Simulation summary

Crystal & Space group & Theory & Remark & Result \\
\hline
Ba2HfSnO6 & R-3m, #166 & r2SCAN meta-GGA & - & net magnetic moment 0.00 μB/formula unit \\
ScCo2Ag & P4/mmm, #123 & r2SCAN meta-GGA & another spin order may be lower & magnetic moment 2.03 μB per formula unit \\